Zn5Se2Te3 [I-4m2]
functional: HSE
calculated E_g (direct): 2.013 eV

ordered Mg0.5Zn0.5O [Pna21, No. 33], n-type conduction
functional: HSE06 with spin–orbit coupling
Seebeck coefficient S at T = 600 K and doping concentration 1e+18 cm⁻³: -440 uV/K
Seebeck coefficient S at T = 600 K and doping concentration 1e+19 cm⁻³: -247 uV/K
Seebeck coefficient S at T = 600 K and doping concentration 1e+20 cm⁻³: -89 uV/K

C38H30S2 [P-1]
functional: r²SCAN with spin–orbit coupling
valence-band spin splitting: 0.00 meV
linear-in-k valence-band spin-splitting parameter: 0.00 eV Å
conduction-electron spin splitting: 0.00 meV
conduction-band spin-splitting coefficient α: 0.00 eV Å

MnAuAl [P4/mmm, No. 123]
functional: r²SCAN
site-projected magnetic moment of Al: -0.08 μB

Y in place of Ni at the interface of NiSi0.5Ge0.5(010) on Si0.5Ge0.5(001), 1.62×10¹⁴ per cm²
functional: r²SCAN
remark: another sort of site lies lower; a lone dopant may differ; an idealized interface; this method failed its lab check
electron Schottky barrier height: 0.37 eV
p-type Schottky barrier height: 0.23 eV

Sr2MgAl3 [R-3m, No. 166]
functional: r²SCAN
plasma frequency ω_p: 5.26 eV
root-mean-square Fermi velocity: 7.24 ×10⁵ m/s
electrical resistivity times electron MFP: 13.3 ×10⁻¹⁶ Ω m²
lowest free-carrier plasma energy: 4.37 eV
ħω_p (max): 5.65 eV
ρ × λ (best axis): 12.0 ×10⁻¹⁶ Ω m²

SrCoGe2 [R-3m, No. 166], (11-20) face, 4.0 Å slab
functional: PET-OMat-S (machine-learned potential)
surface energy σ: 0.8 J/m²

SrAu10Al2 [Fmmm]
functional: r²SCAN
mean net atomic charge of Sr from Bader analysis: 1.50 e
mean net atomic charge of Au from Bader analysis: -0.56 e
mean net atomic charge of Al from Bader analysis: 2.04 e

amorphous Hf54Si24Ti11Zr11 oxide
functional: r²SCAN+rVV10
remark: a learned potential made the glass
mass density (ρ): 6.77 g/cc

Mn3Ni [I4/mmm]
functional: GGA-PBEsol
magnetization M: 0.3 μ_B/atom

ordered In0.75Ga0.25As [P-4m2, No. 115], fixed In3GaSb4 cell
functional: GGA-PBEsol
lowest optical phonon frequency at Γ (imaginary shown as negative): 46.41 cm-1

Zr3Ir [Pm-3n, No. 223], fixed Nb3Ir cell
functional: SOGGA
bulk modulus: 261 GPa

Si(CN2)2 [Pn-3m, No. 224]
functional: r²SCAN
pressure coefficient of the band gap dE_g/dP: 18.8 meV/GPa
calculated ∂E_g/∂(ln V): -2.10 eV
calculated dE_g^dir/d ln V: -2.13 eV
bulk modulus under hydrostatic loading: 112 GPa

YScO2(O2) [Cm, No. 8]
functional: AFQMC on the volume (with the RPA's size correction)
bulk modulus K calculated with AFQMC: 167.9 GPa
V_AFQMC: 11.71 Å3/atom
volume correction ΔV/V from AFQMC: -0.1 %

LuHfPbC [P63mc]
functional: r²SCAN
electrical resistivity at 300 K: 16 uOhm cm

TaV3Te8 [P-6m2, No. 187]
functional: r²SCAN+rVV10
formation energy from the elements: -0.4 eV atom⁻¹